{"compound": "tetragonal Tl2HgSnSe4", "space_group": "I-42m, #121", "system": "electrons", "method": "HSE06 + SOC", "thermopower at 300 K for a doping level of 1e+18 cm⁻³ [μV/K]": -426, "thermopower at 300 K for a doping level of 1e+19 cm⁻³ [μV/K]": -234, "thermopower at 300 K for a doping level of 1e+20 cm⁻³ [μV/K]": -99, "thermopower at 300 K for a doping level of 1e+21 cm⁻³ [μV/K]": -32}
{"compound": "trigonal AgSb(PO4)2", "space_group": "P-3, #147", "system": "holes", "method": "HSE06 + SOC", "thermopower at 300 K for a doping level of 1e+18 cm⁻³ [μV/K]": 668, "thermopower at 300 K for a doping level of 1e+19 cm⁻³ [μV/K]": 470, "thermopower at 300 K for a doping level of 1e+20 cm⁻³ [μV/K]": 278, "thermopower at 300 K for a doping level of 1e+21 cm⁻³ [μV/K]": 125}
{"compound": "ScMo2O7F", "space_group": "P2/c", "system": "holes", "method": "r²SCAN + SOC", "thermopower at 300 K for a doping level of 1e+18 cm⁻³ [μV/K]": 658, "thermopower at 300 K for a doping level of 1e+19 cm⁻³ [μV/K]": 460, "thermopower at 300 K for a doping level of 1e+20 cm⁻³ [μV/K]": 263, "thermopower at 300 K for a doping level of 1e+21 cm⁻³ [μV/K]": 93}
{"compound": "sinhalite (MgAlBO4)", "system": "electrons", "method": "HSE06 + SOC", "thermopower at 300 K for a doping level of 1e+18 cm⁻³ [μV/K]": -394, "thermopower at 300 K for a doping level of 1e+19 cm⁻³ [μV/K]": -205, "thermopower at 300 K for a doping level of 1e+20 cm⁻³ [μV/K]": -63}
{"compound": "Ga2Se5", "space_group": "C2/m", "system": "electrons", "method": "r²SCAN + SOC", "thermopower at 300 K for a doping level of 1e+18 cm⁻³ [μV/K]": -408, "thermopower at 300 K for a doping level of 1e+19 cm⁻³ [μV/K]": -219, "thermopower at 300 K for a doping level of 1e+20 cm⁻³ [μV/K]": -83, "thermopower at 300 K for a doping level of 1e+21 cm⁻³ [μV/K]": -26}
{"compound": "rhombohedral CsSbF6 (cesium hexafluoroantimonate)", "space_group": "R-3, #148", "system": "electrons", "method": "r²SCAN + SOC", "thermopower at 300 K for a doping level of 1e+18 cm⁻³ [μV/K]": -473, "thermopower at 300 K for a doping level of 1e+19 cm⁻³ [μV/K]": -278, "thermopower at 300 K for a doping level of 1e+20 cm⁻³ [μV/K]": -110, "thermopower at 300 K for a doping level of 1e+21 cm⁻³ [μV/K]": -27}
{"compound": "orthorhombic TaFeP", "space_group": "Pnma, #62", "system": "electrons", "method": "HSE06 + SOC", "thermopower at 300 K for a doping level of 1e+18 cm⁻³ [μV/K]": -4, "thermopower at 300 K for a doping level of 1e+19 cm⁻³ [μV/K]": -4, "thermopower at 300 K for a doping level of 1e+20 cm⁻³ [μV/K]": -4, "thermopower at 300 K for a doping level of 1e+21 cm⁻³ [μV/K]": -4}
{"compound": "orthorhombic Sr2BN2F", "space_group": "Pnma, #62", "system": "holes", "method": "r²SCAN + SOC", "thermopower at 300 K for a doping level of 1e+18 cm⁻³ [μV/K]": 542, "thermopower at 300 K for a doping level of 1e+19 cm⁻³ [μV/K]": 345, "thermopower at 300 K for a doping level of 1e+20 cm⁻³ [μV/K]": 162, "thermopower at 300 K for a doping level of 1e+21 cm⁻³ [μV/K]": 37}
{"compound": "rhombohedral TeSe2", "space_group": "R-3m, #166", "system": "holes", "method": "HSE06 + SOC", "thermopower at 300 K for a doping level of 1e+18 cm⁻³ [μV/K]": 492, "thermopower at 300 K for a doping level of 1e+19 cm⁻³ [μV/K]": 326, "thermopower at 300 K for a doping level of 1e+20 cm⁻³ [μV/K]": 200, "thermopower at 300 K for a doping level of 1e+21 cm⁻³ [μV/K]": 70}
{"compound": "chalcopyrite zinc silicon phosphide", "space_group": "I-42d, #122", "system": "holes", "method": "r²SCAN + SOC", "thermopower at 300 K for a doping level of 1e+18 cm⁻³ [μV/K]": 466, "thermopower at 300 K for a doping level of 1e+19 cm⁻³ [μV/K]": 285, "thermopower at 300 K for a doping level of 1e+20 cm⁻³ [μV/K]": 150, "thermopower at 300 K for a doping level of 1e+21 cm⁻³ [μV/K]": 54}
{"compound": "trigonal Nd2O2S (neodymium oxysulfide)", "space_group": "P-3m1, #164", "system": "holes", "method": "HSE06", "thermopower at 300 K for a doping level of 1e+18 cm⁻³ [μV/K]": 614, "thermopower at 300 K for a doping level of 1e+19 cm⁻³ [μV/K]": 416, "thermopower at 300 K for a doping level of 1e+20 cm⁻³ [μV/K]": 224, "thermopower at 300 K for a doping level of 1e+21 cm⁻³ [μV/K]": 68}
{"compound": "trigonal InGeTaO6", "space_group": "P-31c, #163", "system": "holes", "method": "r²SCAN + SOC", "thermopower at 300 K for a doping level of 1e+18 cm⁻³ [μV/K]": 782, "thermopower at 300 K for a doping level of 1e+19 cm⁻³ [μV/K]": 584, "thermopower at 300 K for a doping level of 1e+20 cm⁻³ [μV/K]": 386, "thermopower at 300 K for a doping level of 1e+21 cm⁻³ [μV/K]": 198}